First-principles data

At the r²SCAN level, Nb2PdS5 in C2/m shows a 4d-projected local density of states at the Fermi level per eV per palladium atom of 0.13, a 4d-projected local density of states at the Fermi level per eV per niobium atom of 0.58 and a 3p-projected local density of states at the Fermi level per eV per sulfur atom of 0.13. According to GGA-PBEsol, Ba<sub>2</sub>AuAs in #160 (remark: doubtful) has a relative permittivity ε<sub>r</sub> (electronic contribution, averaged over directions) of 12.08 and a mean long-wavelength refractive index of 3.475. At the r²SCAN level, Ta<sub>2</sub>NbRh<sub>3</sub>(102) surface in #51 shows a surface energy of 2.60 J/m^2. According to r²SCAN, Sr<sub>2</sub>Ni<sub>3</sub>CuGe<sub>2</sub> in #156 (remark: metallic, and in good metals electrons carry most of the heat) has a Pugh ratio (K/G) of 2.14, a v<sub>l</sub> of 4.55 km/s, a transverse sound velocity of 2.44 km/s, an average elastic wave velocity v<sub>m</sub> of 2.72 km/s, a θ<sub>D</sub> of 302 K and a κ<sub>L</sub>,min of 0.73 W/(m·K). At the derived from diffusion Monte Carlo on cohesion (with LDA's fixed nodes) and from the RPA on formation and cohesion (on r2SCAN's orbitals) level, Ca3Al2O6 in I4/mmm shows a RPA underestimation of the cohesive energy of 0.27 eV/atom. According to r²SCAN, Al<sub>20</sub>Si<sub>4</sub>P<sub>15</sub> in #51 has a bulk elastic modulus of 88 GPa. At the r²SCAN level, CaMg2F6 in C2/m shows a per-axis rms displacement of Ca atoms from equilibrium at 298 K of 0.108 Å, a per-axis rms displacement of Mg atoms from equilibrium at 298 K of 0.084 Å and a per-axis rms displacement of F atoms from equilibrium at 298 K of 0.117 Å. At the HSE06 with spin-orbit coupling where it matters, over all directions level, TeO<sub>3</sub> (tellurium trioxide) in #63 (carriers: electrons) shows an effective mass of electrons of 0.57 mₑ. According to PET-OMAD, anharmonic (SCPH), static frequency at 300 K, on a structure that the potential relaxed and DFT didn't, Li<sub>2</sub>AgAl<sub>2</sub> in #166 (temperature: 300) has a static frequency of the lowest-lying zone-centre optic mode at room temperature by SCPH with a machine-learning interatomic potential of 155 1/cm. At the r²SCAN level, Y<sub>3</sub>Ru<sub>2</sub>Zn<sub>4</sub> in #12 shows a density of states within about 0.2 eV of the Fermi energy of 0.568 states/eV per atom. At the r²SCAN level, Sr2AgZn4Si3 in P-4m2 shows a R at λ = 450 nm of 53 %, a R at λ = 550 nm of 49 %, a R at λ = 633 nm of 45 % and a R at λ = 650 nm of 45 %. According to r²SCAN, TaRhPd<sub>2</sub> in #123 has a mean ε2 over 800–2500 nm (interband only, no Drude term) of 22. At the OFR2 level, lacunar spinel GaNb<sub>4</sub>S<sub>8</sub> shows a formation enthalpy of -1.13 eV/atom. According to HSE06 + spin-orbit coupling, p-type carriers in Sr<sub>3</sub>LaP<sub>3</sub> in #198 has a maximum power factor divided by relaxation time at room temperature of 5.9 ×10¹⁰ W/(m K² s), a maximum power factor divided by relaxation time at 600 K of 16 ×10¹⁰ W/(m K² s) and a maximum power factor divided by relaxation time at 900 K of 22 ×10¹⁰ W/(m K² s). At the r²SCAN level, SrEu<sub>2</sub>NpO<sub>6</sub> in #12 shows a Pugh ratio (K/G) of 2.51, a v<sub>l</sub> of 4.45 km/s, a transverse sound velocity of 2.27 km/s, an average elastic wave velocity v<sub>m</sub> of 2.54 km/s, a θ<sub>D</sub> of 300 K and a κ<sub>L</sub>,min of 0.78 W/(m·K). At the r²SCAN level, MgPdAu4 in C2/m shows a ⟨ε<sub>2</sub>^inter⟩ (λ = 800–2500 nm) of 24.9, an average 700–1350 nm optical absorption per particle volume for a small spherical nanoparticle in water of 4.3 μm² per μm³ and an average 400–700 nm optical absorption per particle volume for a small spherical nanoparticle in water of 24.1 μm² per μm³.